Computed values

Formula & Space group & Functional & Cell volume V (Z = 1) [Å³] & Volume per atom [Å³] \\
\hline
KNa2TiCl6 & P1 & r²SCAN+U+rVV10 & 256.3 & 25.63 \\